Within HSE06, the Va_N–F_O complex in sinoite (disilicon dinitride oxide) (remark: F_O–v_N can rearrange into a lower defect) is found to have a trap level E_t − E_v (2-/1-) of 4.92 eV and a trap depth E_c − E_t (2-/1-) of 1.69 eV.
Within HSE06, the Ta_Hf–Sr_Hf complex in hafnium zirconate in #7 (chemically ordered alloy) (remark: some electrons of Sr_Hf–Ta_Hf(-5) may be the host's own; Sr_Hf–Ta_Hf(-5) may not be converged; Sr_Hf–Ta_Hf(-6) can rearrange into a lower defect; some electrons of Sr_Hf–Ta_Hf(-6) may be the host's own; Sr_Hf–Ta_Hf(-6) may not be converged) is found to have a trap level E_t − E_v (6-/5-) of 5.54 eV and a trap depth E_c − E_t (6-/5-) of 0.05 eV.
ilmenite-type NiMnO₃ in #148 was studied in r2SCAN+U, where its valence-band hole effective mass within the ab plane equals 2.1 m_0 and its m_h* along c equals 1.6 m_0.
Within r2SCAN, CaMg₁₂Zn₅ in #71 is found to have a smallest zinc–zinc separation d_min of 2.48 Å, a d_NN(Mg–Zn) of 2.74 Å and a d_NN(Ca–Mg) of 3.18 Å.
Within r2SCAN+rVV10, C₁₆H₁₄N₄ in #14 is found to have a ΔH_f of 0.07 eV per atom.
Within r2SCAN+rVV10, strontium nitride iodide in #194 is found to have a formation energy relative to the convex hull of 0.0 meV atom⁻¹, a crystal binding energy relative to isolated atoms of 3.88 eV per atom, a ρ of 4.94 g/cm^3 and a formation energy E_f calculated with spin–orbit coupling (SOC) of -1.343 eV per atom.
Within HSE06+SOC, p-type carriers in BeSnN₂ in #33 is found to have a thermopower S with 1e+18 carriers/cm³ at 600 K of 638 uV/K, a thermopower S with 1e+19 carriers/cm³ at 600 K of 442 uV/K, a thermopower S with 1e+20 carriers/cm³ at 600 K of 258 uV/K and a thermopower S with 1e+21 carriers/cm³ at 600 K of 126 uV/K.
Within r2SCAN, Y₂Al₂GeSi in #38 is found to have a cell volume per atom of 19.9 Å³/atom.
Co2RuGaC in P4/mmm was studied in r2SCAN, where its Ga 4p PDOS per atom integrated over occupied states equals 2.3, its occupied Ga 4p band centre relative to E_F equals -4.18 eV, its C 2p PDOS per atom integrated over occupied states equals 3.3 and its occupied C 2p band centre relative to E_F equals -6.15 eV.
Within r2SCAN, Fe₂Co₂Ge in #166 is found to have a compression modulus of 200 GPa.
FeV(PO4)2F2 in P-1 was studied in r2SCAN+U, where its Bader partial charge averaged over Fe sites equals 2.11 e, its Bader partial charge averaged over V sites equals 2.53 e, its Bader partial charge averaged over P sites equals 3.90 e, its Bader partial charge averaged over O sites equals -1.39 e and its Bader partial charge averaged over F sites equals -0.66 e.
Va_Ca in SrCa₂O₃ in #164 (under the most favorable growth conditions for the defect) was studied in r2SCAN with HSE06 band edges, where its defect formation energy of the +1 charge state for E_F at the valence band edge equals 3.89 eV, its defect formation energy of the -1 charge state for E_F at the valence band edge equals 4.38 eV and its defect formation energy of the -2 charge state for E_F at the valence band edge equals 5.83 eV.